Mn$_2$BiSb$_2$O$_7$ [Cmc2$_1$, orthorhombic]; PBE+U; volume of the conventional unit cell 664.3 Å³; number of atoms in the cell 48
Ba$_5$PdCdPb [Fmmm, orthorhombic]; DFT (r2SCAN); volume of the conventional unit cell (64 atoms) 2636 Å³; volume per atom 41.19 Å³
Y$_2$SiSe [R$\bar{3}$m, rhombohedral]; r2SCAN+rVV10; volume of the conventional unit cell (hexagonal axes, 12 atoms) 295.6 Å³
KPuO2 [P63/mmc]; DFT (r2SCAN); volume of the conventional unit cell 139.2 Å³; number of formula units Z 2; volume per atom 17.40 Å³
TiZrTa$_2$Si$_2$ [I4mm, tetragonal]; DFT (PBEsol); volume of the conventional unit cell 204.0 Å³; number of formula units Z 2; volume per atom 17.00 Å³
GdO4Zr [P-1]; DFT (r2SCAN); volume of the conventional unit cell 933.1 Å³; number of formula units Z 12; volume per atom 12.96 Å³
α-FeO(OH); r2SCAN+U; volume of the conventional unit cell (16 atoms) 139.5 Å³
RaAgAu [I4$_1$md, tetragonal]; DFT (r2SCAN); volume of the conventional unit cell (Z = 4) 372.5 Å³
delafossite LaCuO$_2$ [R$\bar{3}$m, rhombohedral]; DFT (PBEsol); volume of the conventional unit cell (hexagonal axes, Z = 3) 212.3 Å³
MgLaZn$_2$In [C2, monoclinic]; DFT (PBEsol); volume of the conventional unit cell (Z = 6) 659.4 Å³
Sc$_3$CoCu$_2$ [P2/m, monoclinic]; hybrid DFT (HSE06); volume of the conventional unit cell 103.0 Å³; number of formula units Z 1
SnGeO$_3$ [Cmcm, orthorhombic]; hybrid DFT (HSE06); volume of the conventional unit cell 263.6 Å³; number of atoms in the cell 20